DFT results

According to r2SCAN+rVV10, Tl2PbZrS4 (C2/c) has a vibrational entropy at 50 K of 70.4 J/(mol K), a vibrational entropy at 100 K of 148.8 J/(mol K), a vibrational entropy at 200 K of 260.8 J/(mol K), a vibrational entropy at 298 K of 335.2 J/(mol K), a vibrational entropy at 600 K of 470.4 J/(mol K) and a vibrational entropy at 1000 K of 572.0 J/(mol K). At the r2SCAN meta-GGA level, CuAl5Se8 (P-42m) shows a vibrational entropy at 50 K of 53 J/(mol K), a vibrational entropy at 100 K of 154 J/(mol K), a vibrational entropy at 200 K of 322 J/(mol K), a vibrational entropy at 298 K of 442 J/(mol K), a vibrational entropy at 600 K of 673 J/(mol K) and a vibrational entropy at 1000 K of 850 J/(mol K). According to r2SCAN+rVV10, BaAg2SiSe4 (I222) has a vibrational entropy at 50 K of 68.8 J/(mol K), a vibrational entropy at 100 K of 152.0 J/(mol K), a vibrational entropy at 200 K of 264.0 J/(mol K), a vibrational entropy at 298 K of 336.8 J/(mol K), a vibrational entropy at 600 K of 472.0 J/(mol K) and a vibrational entropy at 1000 K of 572.8 J/(mol K). According to r2SCAN+U, mullite-type Bi2Fe4O9 has a vibrational entropy at 50 K of 32 J/(mol K), a vibrational entropy at 100 K of 94 J/(mol K), a vibrational entropy at 200 K of 222 J/(mol K), a vibrational entropy at 298 K of 330 J/(mol K), a vibrational entropy at 600 K of 558 J/(mol K) and a vibrational entropy at 1000 K of 741 J/(mol K). As measured, InCl3 (C2/m) has a standard entropy of 141 J/(mol K) (298 K). According to r2SCAN+rVV10, InCl3 (C2/m) has a vibrational entropy at 50 K of 20.4 J/(mol K), a vibrational entropy at 100 K of 52.8 J/(mol K), a vibrational entropy at 200 K of 105.2 J/(mol K), a vibrational entropy at 298 K of 141.2 J/(mol K), a vibrational entropy at 600 K of 208.4 J/(mol K) and a vibrational entropy at 1000 K of 258.8 J/(mol K). At the r2SCAN meta-GGA level, MgZn2O3 (Imm2) shows a vibrational entropy at 50 K of 7.2 J/(mol K), a vibrational entropy at 100 K of 28.8 J/(mol K), a vibrational entropy at 200 K of 75.6 J/(mol K), a vibrational entropy at 298 K of 117.0 J/(mol K), a vibrational entropy at 600 K of 207.6 J/(mol K) and a vibrational entropy at 1000 K of 280.8 J/(mol K). According to r2SCAN meta-GGA, LaTiAsO2 (Cmcm) has a vibrational entropy at 50 K of 8.0 J/(mol K), a vibrational entropy at 100 K of 34.0 J/(mol K), a vibrational entropy at 200 K of 87.0 J/(mol K), a vibrational entropy at 298 K of 127.0 J/(mol K), a vibrational entropy at 600 K of 207.5 J/(mol K) and a vibrational entropy at 1000 K of 269.5 J/(mol K). At the r2SCAN+rVV10 level, MgHgSeS (R3m) shows a vibrational entropy at 50 K of 35.2 J/(mol K), a vibrational entropy at 100 K of 68.0 J/(mol K), a vibrational entropy at 200 K of 120.0 J/(mol K), a vibrational entropy at 298 K of 155.6 J/(mol K), a vibrational entropy at 600 K of 222.8 J/(mol K) and a vibrational entropy at 1000 K of 273.2 J/(mol K). According to r2SCAN+U, infinite-layer SrFeO2 (P4/mmm) has a vibrational entropy at 50 K of 5.2 J/(mol K), a vibrational entropy at 100 K of 24.8 J/(mol K), a vibrational entropy at 200 K of 65.2 J/(mol K), a vibrational entropy at 298 K of 97.2 J/(mol K), a vibrational entropy at 600 K of 161.2 J/(mol K) and a vibrational entropy at 1000 K of 210.8 J/(mol K). At the r2SCAN+rVV10 level, Ba4SnSb4 (P42/nmc) shows a vibrational entropy at 50 K of 95.4 J/(mol K), a vibrational entropy at 100 K of 213.3 J/(mol K), a vibrational entropy at 200 K of 357.3 J/(mol K), a vibrational entropy at 298 K of 444.6 J/(mol K), a vibrational entropy at 600 K of 600.3 J/(mol K) and a vibrational entropy at 1000 K of 714.6 J/(mol K). At the r2SCAN meta-GGA level, Bi2MgPdO6 (P21/c) shows a vibrational entropy at 50 K of 20 J/(mol K), a vibrational entropy at 100 K of 62 J/(mol K), a vibrational entropy at 200 K of 149 J/(mol K), a vibrational entropy at 298 K of 222 J/(mol K), a vibrational entropy at 600 K of 376 J/(mol K) and a vibrational entropy at 1000 K of 499 J/(mol K). At the r2SCAN+rVV10 level, Pt2SnO6 (C2/m) shows a vibrational entropy at 50 K of 13.5 J/(mol K), a vibrational entropy at 100 K of 38.7 J/(mol K), a vibrational entropy at 200 K of 95.4 J/(mol K), a vibrational entropy at 298 K of 150.3 J/(mol K), a vibrational entropy at 600 K of 279.9 J/(mol K) and a vibrational entropy at 1000 K of 387.9 J/(mol K). According to r2SCAN meta-GGA, Heusler NdAg2In has a vibrational entropy at 50 K of 39.6 J/(mol K), a vibrational entropy at 100 K of 90.8 J/(mol K), a vibrational entropy at 200 K of 154.4 J/(mol K), a vibrational entropy at 298 K of 193.2 J/(mol K), a vibrational entropy at 600 K of 262.4 J/(mol K) and a vibrational entropy at 1000 K of 313.2 J/(mol K). According to r2SCAN+U, CoP2O6 (C2/c) has a vibrational entropy at 50 K of 7.2 J/(mol K), a vibrational entropy at 100 K of 30.6 J/(mol K), a vibrational entropy at 200 K of 85.5 J/(mol K), a vibrational entropy at 298 K of 135.0 J/(mol K), a vibrational entropy at 600 K of 252.0 J/(mol K) and a vibrational entropy at 1000 K of 355.5 J/(mol K). At the r2SCAN meta-GGA level, dehydrated K-natrolite (K2Al2Si3O10) shows a vibrational entropy at 50 K of 37 J/(mol K), a vibrational entropy at 100 K of 102 J/(mol K), a vibrational entropy at 200 K of 219 J/(mol K), a vibrational entropy at 298 K of 318 J/(mol K), a vibrational entropy at 600 K of 546 J/(mol K) and a vibrational entropy at 1000 K of 743 J/(mol K). At the r2SCAN+rVV10 level, Ag2InGaTe2Se2 (C2) shows a vibrational entropy at 50 K of 77.6 J/(mol K), a vibrational entropy at 100 K of 164.0 J/(mol K), a vibrational entropy at 200 K of 282.4 J/(mol K), a vibrational entropy at 298 K of 357.6 J/(mol K), a vibrational entropy at 600 K of 494.4 J/(mol K) and a vibrational entropy at 1000 K of 596.0 J/(mol K). At the r2SCAN+rVV10 level, CsBiSiS4 (P21/c) shows a vibrational entropy at 50 K of 44.1 J/(mol K), a vibrational entropy at 100 K of 100.1 J/(mol K), a vibrational entropy at 200 K of 184.8 J/(mol K), a vibrational entropy at 298 K of 244.3 J/(mol K), a vibrational entropy at 600 K of 358.4 J/(mol K) and a vibrational entropy at 1000 K of 445.9 J/(mol K). At the r2SCAN+rVV10 level, Sr2SiTe2S2 (P21/m) shows a vibrational entropy at 50 K of 43.4 J/(mol K), a vibrational entropy at 100 K of 107.8 J/(mol K), a vibrational entropy at 200 K of 200.2 J/(mol K), a vibrational entropy at 298 K of 261.8 J/(mol K), a vibrational entropy at 600 K of 378.7 J/(mol K) and a vibrational entropy at 1000 K of 466.2 J/(mol K). According to r2SCAN meta-GGA, TaAs2 (C2/m) has a vibrational entropy at 50 K of 5.7 J/(mol K), a vibrational entropy at 100 K of 26.1 J/(mol K), a vibrational entropy at 200 K of 64.5 J/(mol K), a vibrational entropy at 298 K of 91.5 J/(mol K), a vibrational entropy at 600 K of 141.9 J/(mol K) and a vibrational entropy at 1000 K of 179.7 J/(mol K). At the r2SCAN+rVV10 level, AgCrP2S6 (P2/c) shows a vibrational entropy at 50 K of 35 J/(mol K), a vibrational entropy at 100 K of 92 J/(mol K), a vibrational entropy at 200 K of 195 J/(mol K), a vibrational entropy at 298 K of 275 J/(mol K), a vibrational entropy at 600 K of 434 J/(mol K) and a vibrational entropy at 1000 K of 557 J/(mol K). At the r2SCAN meta-GGA level, ScTiSbO6 (P-31c) shows a vibrational entropy at 50 K of 6.3 J/(mol K), a vibrational entropy at 100 K of 28.8 J/(mol K), a vibrational entropy at 200 K of 89.1 J/(mol K), a vibrational entropy at 298 K of 147.6 J/(mol K), a vibrational entropy at 600 K of 279.9 J/(mol K) and a vibrational entropy at 1000 K of 387.9 J/(mol K). According to r2SCAN+rVV10, MoO(P2O7) (C2/m) has a vibrational entropy at 50 K of 11 J/(mol K), a vibrational entropy at 100 K of 41 J/(mol K), a vibrational entropy at 200 K of 110 J/(mol K), a vibrational entropy at 298 K of 172 J/(mol K), a vibrational entropy at 600 K of 316 J/(mol K) and a vibrational entropy at 1000 K of 442 J/(mol K). According to r2SCAN meta-GGA, Fe3Co4Ge2 (P-3m1) has a vibrational entropy at 50 K of 9.9 J/(mol K), a vibrational entropy at 100 K of 57.6 J/(mol K), a vibrational entropy at 200 K of 162.9 J/(mol K), a vibrational entropy at 298 K of 241.2 J/(mol K), a vibrational entropy at 600 K of 391.5 J/(mol K) and a vibrational entropy at 1000 K of 504.0 J/(mol K). At the r2SCAN meta-GGA level, LaRh3B (Pm-3m) shows a vibrational entropy at 50 K of 17.0 J/(mol K), a vibrational entropy at 100 K of 57.5 J/(mol K), a vibrational entropy at 200 K of 120.0 J/(mol K), a vibrational entropy at 298 K of 162.5 J/(mol K), a vibrational entropy at 600 K of 244.5 J/(mol K) and a vibrational entropy at 1000 K of 307.0 J/(mol K).